Calculated properties

formula; space group; experiment; method; result
YMn2Ge2; I4/mmm; -; PBEsol+DMFT at 600 K with a fixed double counting; magnetic ions' share of the states at the poorer edge of the gap by DMFT, taken as 0 if there is no gap or a wide band sets it 0.00 %
thallium sesquioxide; Ia-3; band gap = 1.4 eV (degenerate n-type); HSE; "calculated least direct gap 0.22 eV; calculated band gap with spin-orbit coupling 0.22 eV; calculated least direct gap with spin-orbit coupling 0.22 eV"